Computed values

## TlBiS₂ (space group No. 166)
DFT-PBE results
remark: doubtful: the gap is so narrow that the bands may be inverted
orientationally averaged effective hole mass (harmonic average): 0.143 m₀

## zinc-blende BP (space group F-43m)
GLLB-SC results
CBM effective mass: 0.31 m₀
observed: electron mass = 0.67 m_e (zincblende, 300 K)